{"formula": "MgZnO2", "sg": "P-4m2", "xc": "rigid-ion Morse (force field)", "volume of the conventional unit cell (4 atoms) [Å³]": 47.53}
{"formula": "rhombohedral AlB2LaO6", "sg": "R-3, rhombohedral", "xc": "hybrid DFT (HSE06)", "unit cell volume (hexagonal axes, 30 atoms) [Å³]": 315.9, "volume per atom [Å³]": 10.53}